Computed values

Within r2SCAN, GaSc₃S (Pnma, no. 62) is found to have a cell volume per atom of 20 Å³ per atom.

SnFeSr₄O₈ (P4/mmm, no. 123) was studied in r²SCAN+U, where its cell volume per atom equals 14 Å³ per atom.

Within r2SCAN, SnAlPt₄Sc₂ (Amm2, no. 38) is found to have a DOS at the Fermi level (SOC included) of 0.30 per eV per atom.

Within r²SCAN+rVV10, Al₂AuCuTe₄ (Pmn2₁, no. 31) is found to have an electron effective mass of 0.16 m0.

Within r2SCAN, Zn₂NiV (P4mm, no. 99) is found to have a reflectance at 450 nm of 56 %, a reflectance at 550 nm of 58 %, a reflectance at 633 nm of 53 % and a reflectance at 650 nm of 54 %.

Within SevenNet-l3i5 (machine-learned potential), Mn₈Ir (I4/mmm, no. 139) (remark: not the ground state) is found to have a cell volume per atom of 12 Å³ per atom.

Within r2SCAN, Ca6RuN5 (Cmcm) is found to have an electric field gradient V_zz at Ru of 10.5 ×10²¹ V/m², a quadrupole asymmetry parameter for ruthenium of 0.47, a Ru NQCC (absolute value) of 117 MHz and a highest nuclear quadrupole resonance frequency of ruthenium of 33.6 MHz.

Fe(SCN)₂ (iron(II) thiocyanate) (C2/m, no. 12) was studied in r²SCAN+rVV10 shifted to the HSE06 gap, where its long-wavelength index of refraction equals 2.10, its electronic part of the relative permittivity (ε_el) equals 4.39, its n at 589 nm equals 2.19, its long-wavelength birefringence equals 0.747, its refractive-index anisotropy at 589 nm equals 0.858 and its ν_d equals 14.

Within r2SCAN, InPtPdY (P6̄m2, no. 187) is found to have an incompressibility of 122 GPa.

AlCa₄N (Cmcm, no. 63) was studied in r²SCAN+rVV10, where its Ca 3d contribution to N(E_F) in states per eV per Ca atom equals 0.29, its Al 3p contribution to N(E_F) in states per eV per Al atom equals 0.76 and its N 2p contribution to N(E_F) in states per eV per N atom equals 0.029.

La₂LiO₃H (Immm, no. 71) (+3% shear deformation between [100] and [010]) was studied in HSE06, where its electron effective mass equals 0.58 m0.

Cr₂MnSe₄ (P1̄, no. 2) was studied in WC (remark: doubtful: it includes the strain energy of another functional's geometry), where its E_form equals -0.5 eV per atom.

Sn₅Pd₂Mg₄ (P2/m, no. 10) was studied in r2SCAN, where its ε_1 at 633 nm equals -22 and its absorptive part ε_2 of the complex permittivity for 633 nm light equals 23.

C₆O₂F₄ (fluoranil) (P2₁/c, no. 14) was studied in r²SCAN+rVV10, where its n-type DOS effective mass equals 9.9 m0, its effective density of states at the conduction band edge at 300 K equals 7.8e+20 cm^-3, its energy separation to the next conduction band equals 0.00 eV, its m_h equals 13 m0, its m_dh* equals 16 m0 and its N_v at 300 K equals 1.5e+21 cm^-3.

C₁₀H₆Cl₂N₂S₂ (P1̄, no. 2) was studied in r²SCAN+rVV10 (remark: doubtful), where its orientationally averaged effective hole mass (harmonic average) equals 5.860 m0.

Within r²SCAN+rVV10, C₂₂H₂₆CdCl₂N₆O₁₂ (P1̄, no. 2) is found to have an electric field gradient V_zz at Cd of -9.13 ×10²¹ V/m², a quadrupole asymmetry parameter for cadmium of 0.67, an electric field gradient V_zz at Cl of 0.47 ×10²¹ V/m², a quadrupole asymmetry parameter for chlorine of 0.20, a Cl NQCC (absolute value) of 0.938 MHz and a highest nuclear quadrupole resonance frequency of chlorine of 0.472 MHz.